First-principles data

Task: estimate the PET-OMat-S (machine-learned potential) result for SnSb in Fm-3m (on the lattice of SnAs).
Answer: bulk modulus 122 GPa